[r2SCAN] tantalum niobium germanide (TaNb₂Ge) in No. 82: ωp = 1.42 eV, root-mean-square Fermi velocity = 1.54 ×10⁵ m/s, figure of merit ρ0λ = 40.8 ×10⁻¹⁶ Ω m², smallest principal plasma frequency = 1.14 eV, highest plasma frequency ωp in any direction = 1.55 eV, ρλ along the most favorable axis = 35.5 ×10⁻¹⁶ Ω m²
[r2SCAN] magnesium hafnium rhodium boride (Mg₂HfRh₅B₂) in No. 127: ωp = 3.38 eV, root-mean-square Fermi velocity = 5.02 ×10⁵ m/s, figure of merit ρ0λ = 23.8 ×10⁻¹⁶ Ω m², smallest principal plasma frequency = 2.91 eV, highest plasma frequency ωp in any direction = 4.16 eV, ρλ along the most favorable axis = 16.0 ×10⁻¹⁶ Ω m²
[r2SCAN] intermetallic W₂RhIr in No. 25: ωp = 6.49 eV, root-mean-square Fermi velocity = 6.09 ×10⁵ m/s, figure of merit ρ0λ = 7.51 ×10⁻¹⁶ Ω m², smallest principal plasma frequency = 6.12 eV, highest plasma frequency ωp in any direction = 7.09 eV, ρλ along the most favorable axis = 6.28 ×10⁻¹⁶ Ω m²
[r2SCAN+rVV10] CuCrTe4 in P2/m: ωp = 1.63 eV, root-mean-square Fermi velocity = 3.02 ×10⁵ m/s, figure of merit ρ0λ = 72.9 ×10⁻¹⁶ Ω m², smallest principal plasma frequency = 0.91 eV, highest plasma frequency ωp in any direction = 2.01 eV, ρλ along the most favorable axis = 54.4 ×10⁻¹⁶ Ω m²